[r²SCAN] tetragonal Al2Ir2Sr in P4/nmm, tetragonal: energy above hull = 50 meV/atom, cohesive energy = 5.42 eV/atom, states at Fermi level = 0.33 per eV per atom, unenhanced Sommerfeld coefficient = 3.95 mJ/(mol K²), density = 9.22 g/cm³, formation energy with spin-orbit coupling = -0.755 eV/atom
[r²SCAN] tetragonal Al2CuY3 in P4/mmm, tetragonal: energy above hull = 46 meV/atom, cohesive energy = 4.27 eV/atom, states at Fermi level = 0.57 per eV per atom, unenhanced Sommerfeld coefficient = 8.10 mJ/(mol K²), density = 4.69 g/cm³
[r²SCAN] cubic Cd2PdLi in Fm-3m, cubic: energy above hull = 0.0 meV/atom, cohesive energy = 2.37 eV/atom, states at Fermi level = 0.32 per eV per atom, unenhanced Sommerfeld coefficient = 3.00 mJ/(mol K²), density = 8.24 g/cm³
[r²SCAN] tetragonal AlYLa6 in P4/mmm, tetragonal: energy above hull = 59 meV/atom, cohesive energy = 3.98 eV/atom, states at Fermi level = 1.23 per eV per atom, unenhanced Sommerfeld coefficient = 23.28 mJ/(mol K²), density = 5.85 g/cm³
[r²SCAN] rhombohedral Rh9YCa2 in R-3m, rhombohedral: energy above hull = 36 meV/atom, cohesive energy = 5.16 eV/atom, states at Fermi level = 0.89 per eV per atom, unenhanced Sommerfeld coefficient = 25.2 mJ/(mol K²), density = 8.84 g/cm³
[r²SCAN] tetragonal PdMg2 in I4/mcm, tetragonal: energy above hull = 0.0 meV/atom, cohesive energy = 3.03 eV/atom, states at Fermi level = 0.24 per eV per atom, unenhanced Sommerfeld coefficient = 1.68 mJ/(mol K²), density = 4.57 g/cm³
[r²SCAN] tetragonal Al3Ni2Ta in P4/mmm, tetragonal: energy above hull = 46 meV/atom, cohesive energy = 5.23 eV/atom, states at Fermi level = 0.36 per eV per atom, unenhanced Sommerfeld coefficient = 5.10 mJ/(mol K²), density = 7.90 g/cm³, formation energy with spin-orbit coupling = -0.558 eV/atom
[r²SCAN] trigonal Sn2In2CaBa in P-3m1, trigonal: energy above hull = 66 meV/atom, cohesive energy = 3.15 eV/atom, states at Fermi level = 0.36 per eV per atom, unenhanced Sommerfeld coefficient = 5.04 mJ/(mol K²), density = 5.50 g/cm³, formation energy with spin-orbit coupling = -0.583 eV/atom